Calculated properties

Compound  Symmetry  Method  Reflectance (450 nm) [%]  Reflectance (550 nm) [%]  Reflectance (633 nm) [%]  Reflectance (650 nm) [%]
LaAuZnAl2  I-4m2  DFT-r2SCAN  57  55  51  49
V6CoSi  Pm-3  DFT-r2SCAN  61  65  67  68